- Sc2NiGa in P4/mmm, neutral Ni-on-Ga antisite, 32-atom cell: DFT-HSE06 mean density of states in a window of roughly ±0.4 eV centred on E_F 0.464 states/eV per atom